Computed values

According to MS2, Ta (space group Im-3m) has a unit cell volume of 35.31 Å³ and a number of atoms in the cell of 2.

According to LDA, AgNi₂Sn (space group P4/mmm) has a unit-cell volume (Z = 1) of 55.05 Å³.

According to LAK, epsilon-FeSi (space group P2₁3) has a unit cell volume of 87.30 Å³, a number of atoms in the cell of 8 and a volume per atom of 10.91 Å³.

At the r2SCAN level, La3Ni2O7 (space group Cmcm) shows a unit cell volume of 602.9 Å³ and a number of atoms in the cell of 48.

According to r2SCAN, BaGe₂IrRu (space group I4̄m2) has a volume of the conventional unit cell of 210.4 Å³ and a number of atoms in the cell of 10.

At the CHGNet 0.3.0 (machine-learned potential) level, AgCl₅Na₄ (space group Immm) shows a unit-cell volume of 454.3 Å³ and a number of atoms in the cell of 20.

At the r2SCAN level, Al₄Co₅Fe (space group P4/mmm) shows a unit cell volume of 113.6 Å³ and a number of formula units Z of 1.

According to r2SCAN, Be₂Co₂Pt (space group I4/mmm) has a unit cell volume (Z = 2) of 103.2 Å³.

According to LDA, HKRb₂S₃Si (space group Cm) has a unit cell volume of 387.7 Å³ and a number of atoms in the cell of 16.

According to HSE06, La4Li4SiGe3 (space group C2) has a volume of the conventional unit cell (24 atoms) of 569.2 Å³.

According to r2SCAN, Ir₂MgSn₂ (space group P3̄m1) has a cell volume of 94.00 Å³, a number of atoms in the cell of 5 and a volume per atom of 18.80 Å³.

At the PET-OMat-S (machine-learned potential) level, Mo₂PdPt₇W₂ (space group Pmm2) shows a conventional cell volume (12 atoms) of 184.5 Å³.

According to HSE06, Pb4La2O7 (space group P-1) has a conventional cell volume of 548.3 Å³ and a number of formula units Z of 2.

According to HSE06, full-Heusler AuBa₂Sb has a unit cell volume (16 atoms) of 566.9 Å³.

At the r2SCAN level, B₆Sc₂Ti (space group P6/mmm) shows a unit cell volume of 85.59 Å³ and a number of atoms in the cell of 9.

At the PBEsol level, Ni₂Si (space group I4/mmm) shows a cell volume V of 72.47 Å³ and a number of formula units Z of 2.